Calculations on AlZnNa2H2 (space group R3m) with r²SCAN yield a cell volume (hexagonal axes) of 311.2 Å³ and a number of atoms in the cell of 18.
With r2SCAN+rVV10, we obtain for Y4O5 (space group Pbca) a volume of the conventional unit cell of 1203 Å³ and a number of atoms in the cell of 72.
With PET-OMat-S (machine-learned potential), we obtain for Co7Ta (space group Fm-3m) a cell volume V (Z = 4) of 370.4 Å³ and a volume per atom of 11.57 Å³.
Calculations on GaTlZnSe2Te2 (space group C2) with GGA-PBEsol yield a volume of the conventional unit cell of 404.5 Å³ and a number of formula units Z of 2.
Calculations on La2PbSnO6 (space group R-3) with SevenNet-l3i5 (machine-learned potential) yield a volume of the conventional unit cell (hexagonal axes, Z = 3) of 498.1 Å³.
Calculations on RuTeCl (space group P1) with r2SCAN+rVV10 yield a conventional cell volume (Z = 4) of 277.5 Å³.
Calculations on Co2FeCrN4 (space group Cm) with MACE-MPA-0 (machine-learned potential) yield a unit cell volume of 152.6 Å³, a number of formula units Z of 2 and a volume per atom of 9.538 Å³.
Calculations on Sr3BaSiGe3 (space group Pmm2) with r²SCAN yield a volume of the conventional unit cell of 237.0 Å³, a number of atoms in the cell of 8 and a volume per atom of 29.62 Å³.